DFT results

| Crystal | Symmetry | Functional | Mean free path of electrons at 300 K [nm] |
|---|---|---|---|
| ordered MoGa0.75Al4.25 | P321 | phonons alone in PBEsol, at 300 K | 18.7 |